Calculated properties

At the DFT (PBE) level, ZrNb5 in P2/m shows a volume of the conventional unit cell (6 atoms) of 113.2 Å³.